Computed values

| formula | symmetry | case | observed | functional | remark | result |
|---|---|---|---|---|---|---|
| θ-CuGa2 | - | - | - | DFT (r2SCAN) | - | E_above_hull 20 meV per atom; cohesive energy (E_coh) 3.27 eV/atom; D(E_F) 0.23 per eV per atom; γ_band 1.65 mJ/(mol K²); volumetric mass density 7.40 g/cm^3 |
| potassium tetrasilicate wadeite (K2Si4O9) | - | - | K2Si4O9 (A): heat capacity 71.877 cal/(mol K) (298 K) | DFT (r2SCAN) | - | constant-volume heat capacity (Cv, 50 K) 36 J/(mol K); constant-volume heat capacity (Cv, 100 K) 96 J/(mol K); constant-volume heat capacity (Cv, 200 K) 183 J/(mol K); constant-volume heat capacity (Cv, 298 K) 242 J/(mol K); constant-volume heat capacity (Cv, 600 K) 324 J/(mol K); constant-volume heat capacity (Cv, 1000 K) 354 J/(mol K) |
| monoclinic Cs2Pd2USe4 | C2/m | - | - | r²SCAN+rVV10 | - | E_above_hull 26 meV per atom; cohesive energy (E_coh) 4.17 eV/atom; D(E_F) 0.63 per eV per atom; γ_band 13.32 mJ/(mol K²); volumetric mass density 6.80 g/cm^3; spin-orbit-corrected formation energy per atom -1.147 eV/atom |
| a-CoNbFe (atomic ratio Co:Nb:Fe = 68:18:14) | - | - | - | DFT (r2SCAN) | a learned potential made the glass; some cells are partly ordered | vibrational entropy at 300 K 3.64 k_B per atom; phonon zero-point energy 35.3 meV per atom |
| NiAs-type magnesium selenide (MgSe) | P63/mmc | - | MgSe (rock salt, Fm-3m): heat capacity 47.98 J/(mol K) (298 K) | DFT (r2SCAN) | - | lowest ω_opt(Γ) (< 0 if imaginary) 126.0 cm-1; α_V/3 (300 K) 16.11 ppm/°C; linear thermal expansion coefficient perpendicular to the c axis at 300 K 14.79 ppm/°C; CTE ∥ c at 300 K 18.75 ppm/°C; Grüneisen constant γ at 300 K 1.704; C_p at 300 K 47.90 J/(mol K) |
| orthorhombic HfIr6Zn5 | Cmmm | - | - | DFT (r2SCAN) | - | E_above_hull 62 meV per atom; cohesive energy (E_coh) 5.11 eV/atom; D(E_F) 0.36 per eV per atom; γ_band 10.3 mJ/(mol K²); volumetric mass density 16.24 g/cm^3; spin-orbit-corrected formation energy per atom -0.391 eV/atom |
| tetragonal V5Te2 | I4/mmm | - | - | PBEsol+DMFT | - | γ_el 25.144 mJ/(mol K²) |
| orthorhombic SrIr2B2 | Fddd | - | - | DFT (r2SCAN) | - | constant-volume heat capacity (Cv, 50 K) 25.5 J/(mol K); constant-volume heat capacity (Cv, 100 K) 56.5 J/(mol K); constant-volume heat capacity (Cv, 200 K) 86.0 J/(mol K); constant-volume heat capacity (Cv, 298 K) 101.5 J/(mol K); constant-volume heat capacity (Cv, 600 K) 117.5 J/(mol K); constant-volume heat capacity (Cv, 1000 K) 122.0 J/(mol K) |
| orthorhombic LaMgGa3 | Cmcm | - | - | DFT (r2SCAN) | - | E_above_hull 13 meV per atom; cohesive energy (E_coh) 3.39 eV/atom; D(E_F) 0.45 per eV per atom; γ_band 5.30 mJ/(mol K²); volumetric mass density 5.49 g/cm^3 |
| pyrite-type MgSe2 | Pa-3 | - | - | r²SCAN, harmonic | - | DFT (r2SCAN) vibrational entropy at T = 298 K 100.2 J/(mol K); highest optical phonon frequency at the Gamma point calculated with r2SCAN without LO/TO splitting 274 cm-1; r2SCAN most negative phonon frequency (0 if no imaginary modes) 0 cm-1; lowest zone-centre optical mode frequency calculated with r2SCAN (negative if imaginary) 82 cm-1; mean phonon wavenumber at the r²SCAN level 170 cm-1; E_ZPE (r2SCAN) 31.7 meV per atom |
| tetragonal Ag6GeO4(SO4) | I41/amd | - | - | DFT (r2SCAN) | - | E_above_hull 0.0 meV per atom; cohesive energy (E_coh) 3.78 eV/atom; D(E_F) 0.02 per eV per atom; γ_band 0.8 mJ/(mol K²); volumetric mass density 6.55 g/cm^3 |
| monoclinic TlCeCoS3 | P21/m | - | - | r²SCAN+rVV10 | - | E_above_hull 70 meV per atom; cohesive energy (E_coh) 4.70 eV/atom; D(E_F) 0.92 per eV per atom; γ_band 13.02 mJ/(mol K²); volumetric mass density 5.46 g/cm^3; spin-orbit-corrected formation energy per atom -1.171 eV/atom |
| orthorhombic Y2Co2Ga | Cmmm | (1 0 0) face, d_slab = 3.7 Å | - | PBEsol+DMFT | - | γ_el 20.355 mJ/(mol K²) |
| cubic Co4InSb12 | Im-3 | - | - | DFT (r2SCAN) | - | E_above_hull 60 meV per atom; cohesive energy (E_coh) 3.14 eV/atom; D(E_F) 0.40 per eV per atom; γ_band 16.0 mJ/(mol K²); volumetric mass density 7.90 g/cm^3; spin-orbit-corrected formation energy per atom -0.088 eV/atom |
| orthorhombic K3Pu2Cl8 | Cmmm | - | - | r²SCAN+rVV10 | - | E_above_hull 45 meV per atom; cohesive energy (E_coh) 3.95 eV/atom; D(E_F) 0.69 per eV per atom; γ_band 21.2 mJ/(mol K²); volumetric mass density 4.22 g/cm^3; spin-orbit-corrected formation energy per atom -2.320 eV/atom |
| rhombohedral ThPuS2 | R-3m | - | - | DFT (r2SCAN) | - | E_above_hull 16 meV per atom; cohesive energy (E_coh) 5.88 eV/atom; D(E_F) 0.55 per eV per atom; γ_band 5.16 mJ/(mol K²); volumetric mass density 9.80 g/cm^3; spin-orbit-corrected formation energy per atom -2.072 eV/atom |
| orthorhombic barium indate (Ba2In2O5) | Pmm2 | - | - | DFT (r2SCAN) | - | phonon entropy at 50 K 26.1 J/(mol K); phonon entropy at 100 K 82.8 J/(mol K); phonon entropy at 200 K 181.8 J/(mol K); phonon entropy at 298 K 254.7 J/(mol K); phonon entropy at 600 K 398.7 J/(mol K); phonon entropy at 1000 K 510.3 J/(mol K) |
| tetragonal Ca3Ni4Si4N3 | I4/mmm | - | - | DFT (r2SCAN) | - | E_above_hull 31 meV per atom; cohesive energy (E_coh) 5.07 eV/atom; D(E_F) 0.26 per eV per atom; γ_band 8.5 mJ/(mol K²); volumetric mass density 4.38 g/cm^3 |
| orthorhombic Zn3WN4 | Pmn21 | - | - | first-order quasi-harmonic phonons in HSE06 (with r²SCAN's k-mesh correction) | - | α_L (directional avg., 300 K, HSE06) 5.5 ppm/°C; mean linear thermal expansion coefficient from 300 to 1000 K calculated with HSE06 6.8 ppm/°C; Grüneisen γ (300 K, HSE06) 1.00; HSE06 thermal pressure coefficient at 300 K 2.52 MPa/K; Reuss bound on the bulk modulus at 300 K calculated with the HSE06 hybrid functional 152.0 GPa; specific heat at constant pressure at 300 K calculated with HSE06 151.2 J/(mol K) |
| cubic Mg6MnSe8 | Fm-3m | - | - | DFT (r2SCAN) | - | phonon entropy at 50 K 42 J/(mol K); phonon entropy at 100 K 156 J/(mol K); phonon entropy at 200 K 356 J/(mol K); phonon entropy at 298 K 492 J/(mol K); phonon entropy at 600 K 746 J/(mol K); phonon entropy at 1000 K 934 J/(mol K) |
| Ag6NiRh2Au3 | Cmmm | - | - | PBEsol+DMFT | - | γ_el 30.66 mJ/(mol K²) |
| monoclinic Cs2Tl2Sb | C2/c | - | - | r²SCAN+rVV10 | - | E_above_hull 33 meV per atom; cohesive energy (E_coh) 2.17 eV/atom; D(E_F) 0.07 per eV per atom; γ_band 0.80 mJ/(mol K²); volumetric mass density 6.30 g/cm^3; spin-orbit-corrected formation energy per atom -0.373 eV/atom |
| rhombohedral SrZr4(AsO4)6 | R-3 | - | - | DFT (r2SCAN) | - | constant-volume heat capacity (Cv, 50 K) 126 J/(mol K); constant-volume heat capacity (Cv, 100 K) 294 J/(mol K); constant-volume heat capacity (Cv, 200 K) 514 J/(mol K); constant-volume heat capacity (Cv, 298 K) 634 J/(mol K); constant-volume heat capacity (Cv, 600 K) 788 J/(mol K); constant-volume heat capacity (Cv, 1000 K) 840 J/(mol K) |
| tetragonal La2Ag3ZnGa4 | P-4m2 | - | - | DFT (r2SCAN) | - | E_above_hull 63 meV per atom; cohesive energy (E_coh) 3.38 eV/atom; D(E_F) 0.46 per eV per atom; γ_band 10.9 mJ/(mol K²); volumetric mass density 7.54 g/cm^3 |